CuAuSrSi2 (I-4m2, no. 119), uniaxially strained by -1.6% along [001] by LDA → mean density of states in a window of roughly ±0.2 eV centred on E_F 0.320 states/eV per atom
ErAuCu4 (F-43m), +2.4% biaxial strain in the (001) plane by HSE06 → mean density of states in a window of roughly ±0.2 eV centred on E_F 0.392 states/eV per atom, spin polarization around the Fermi energy -19.00 %, largest local magnetic moment (spin contribution) 3.064 μ_B
CuAg4(001) surface (Cmcm, no. 63), 8.0 Å thick film by HSE06 (remark: doubtful: the k-mesh, or the interpolation on it, may be too coarse) → mean density of states in a window of roughly ±0.2 eV centred on E_F 0.249 states/eV per atom
CoSc4 (I4/m, no. 87) by WC → mean density of states in a window of roughly ±0.2 eV centred on E_F 1.249 states/eV per atom
molybdenum disilicide (MoSi2) (Cmcm, no. 63), constrained to the TiSi2 lattice by r2SCAN → mean density of states in a window of roughly ±0.2 eV centred on E_F 0.617 states/eV per atom
Al2InZn2, thin film exposing the (100) face, roughly 10 angstroms thick, using the ordered phase's crystallographic axes, outermost indium atoms replaced by magnesium by r2SCAN (remark: doubtful) → mean density of states in a window of roughly ±0.2 eV centred on E_F 0.440 states/eV per atom
WTa3 (Immm, no. 71), [100]–[010] shear strain: +1.8% by MGGAC → mean density of states in a window of roughly ±0.2 eV centred on E_F 0.863 states/eV per atom, mean Fermi velocity ⟨v_F⟩ 5.124 10⁵ m/s
SiGeSb (P-3m1, no. 164) by PBEsol (remark: doubtful: it relaxed to a cell whose proportions differ from the given one's by over 8%) → mean density of states in a window of roughly ±0.2 eV centred on E_F 0.231 states/eV per atom
AgZrHf(110) surface (I4mm, no. 107), 9.0 Å thick film by r²SCAN+SOC → mean density of states in a window of roughly ±0.2 eV centred on E_F 1.158 states/eV per atom
CuAuO2 (R-3m, no. 166), constrained to the YCuO2 lattice by r2SCAN → mean density of states in a window of roughly ±0.2 eV centred on E_F 0.560 states/eV per atom, mean Fermi velocity ⟨v_F⟩ 2.904 10⁵ m/s
AgMnSrP (P4/nmm, no. 129) by r2SCAN → mean density of states in a window of roughly ±0.2 eV centred on E_F 0.466 states/eV per atom, spin polarization around the Fermi energy -34.56 %, largest local magnetic moment (spin contribution) 2.294 μ_B
ZnGePAs (R3m, no. 160) by r²SCAN+SOC → mean density of states in a window of roughly ±0.2 eV centred on E_F 0.043 states/eV per atom